r²SCAN+rVV10 predicts that Cs2Ag2CdCl6 (space group R-3m) has a chlorine 3p occupation number per atom of 5.7 and a centre of gravity of the occupied Cl 3p states with respect to the top of the valence band of -2.02 eV.